DFT results

DFT-r2SCAN run on Rb2Bi2O5 in P4/mmm, #123 finished: net moment per formula unit = 0.00 μB
DFT-r2SCAN run on Fe2Al2Si3 in P4_2, #77 finished: net moment per formula unit = 0.00 μB
DFT-r2SCAN run on Sr2Ca6P in Fm-3m, #225 finished: net moment per formula unit = 1.21 μB
DFT-PBEsol run on InWN2 in P6_3/mmc, #194 finished: net moment per formula unit = 0.00 μB
DFT-r2SCAN run on YNiRuIrPdZn in P21/c finished: net moment per formula unit = 0.00 μB
DFT-r2SCAN run on Ni3O2F4 in Pmn2_1, #31 (remark: not the ground state) finished: net moment per formula unit = 8.01 μB
PBEsol+SOC run on Mn3Pb in P63/mmc (remark: another spin order may be lower) finished: net moment per formula unit = 10.89 μB
DFT-r2SCAN run on Sc4Bi3Se in Cmmm finished: net moment per formula unit = 0.00 μB
DFT-r2SCAN run on VNi2Pd in P4/mmm (remark: another spin order may be lower) finished: net moment per formula unit = 1.16 μB
r2SCAN+rVV10 run on RbBiZnTe3 in Cmcm finished: net moment per formula unit = 0.00 μB
DFT-PBE run on KEuGeS4 in P21 finished: net moment per formula unit = 6.00 μB
DFT-r2SCAN run on Tm2TiO5 in Pnma, #62 (remark: 4f moments left out) finished: net moment per formula unit = 0.00 μB
DFT-r2SCAN run on Ta3Mo12Co in Pm-3m finished: net moment per formula unit = 0.00 μB
DFT-r2SCAN run on La2Co2Ge2N in C2/m, #12 (remark: the magnetic order is undecided) finished: net moment per formula unit = 2.38 μB
r2SCAN+U run on lanthanum manganite (LaMnO3) in P6_3cm, #185 (remark: the magnetic order is undecided) finished: net moment per formula unit = 0.00 μB
DFT-r2SCAN run on wurtzite BeO in P63mc finished: net moment per formula unit = 0.00 μB
mBEEF run on Co2PtNi2Al5 in I4mm (remark: another spin order may be lower) finished: net moment per formula unit = 2.25 μB
r2SCAN+U+rVV10 run on AgFeCl3 in C2/m, #12 finished: net moment per formula unit = 0.00 μB
LDA (VWN) run on L12 Ni3Fe in Pm-3m finished: net moment per formula unit = 4.65 μB
DFT-r2SCAN run on h-TiAl2 finished: net moment per formula unit = 0.00 μB
DFT-PBE run on cadmium sulphide (CdS) in I4_1md, #109 finished: net moment per formula unit = 0.00 μB
DFT-PBE run on Li2Co3B2 in Pbam, #55 finished: net moment per formula unit = 0.00 μB
DFT-r2SCAN run on BaB2O3F2 in C2, #5 finished: net moment per formula unit = 0.00 μB
PBE+D3(BJ) run on vanadium(III) oxyfluoride (VOF) in Pmmn, #59 (remark: other calculations of this phase find no net moment) finished: net moment per formula unit = 2.00 μB